KTlAgTaSe4 (I222, #23); PET-OMAD-S+D3(BJ) (machine-learned potential); bulk modulus K 34 GPa
NaSbSeS (Cc, #9); r2SCAN+rVV10; bulk modulus K 21 GPa
Sc3PdPt2Ga3 (P-62m, #189); DFT (r2SCAN); bulk modulus K 129 GPa
CaScRh4 (F-43m, #216); DFT (r2SCAN); bulk modulus K 162 GPa
LiSr3CeMgCd4As7 (R3m); DFT-PBEsol; bulk modulus K 54 GPa
LuNi4Au (F-43m, #216); DFT (r2SCAN); bulk modulus K 171 GPa
Mg3Au3Zn2 (Immm, #71); DFT (r2SCAN); bulk modulus K 86 GPa
NaHgInBr6 (P312); PET-OMat-S+D3(BJ) (machine-learned potential); bulk modulus K 20 GPa
YCo2Al3 (P6/mmm, #191); DFT (r2SCAN); bulk modulus K 116 GPa
Ti4Sb (Imma, #74); DFT (r2SCAN); bulk modulus K 114 GPa
Ag2CuVO4 (Cc, #9); DFT (r2SCAN); bulk modulus K 76 GPa
Tb2Ni2Sn (P4/mbm, #127); DFT (r2SCAN); bulk modulus K 93 GPa
Sc3AlN4 (P-43m); optB86b-vdW; bulk modulus K 155 GPa
Sc2PtAl8 (P4/mmm, #123); DFT (r2SCAN); bulk modulus K 103 GPa
Nb4GaSiC2 (P-6m2, #187); DFT (r2SCAN); bulk modulus K 200 GPa
La3Pt4P2 (C2/m, #12); DFT (r2SCAN); bulk modulus K 121 GPa
WCoP (Pnma); DFT (r2SCAN); bulk modulus K 290 GPa
CaSnRuO6 (P-31c); DFT (r2SCAN); bulk modulus K 105 GPa
ScPdCuSn (F-43m); DFT-PBEsol; bulk modulus K 128 GPa
In2Ga2AlAs4P (Cm); DFT-PBEsol; bulk modulus K 66 GPa
YVSi (P4/nmm, #129); DFT (r2SCAN); bulk modulus K 102 GPa
BaHf7RuO16 (P1, #1); DFT (r2SCAN); bulk modulus K 179 GPa
MgGaAl (Pnma); DFT (r2SCAN); bulk modulus K 67 GPa
GdAl3C3 (P63/mmc, #194); DFT (r2SCAN); bulk modulus K 164 GPa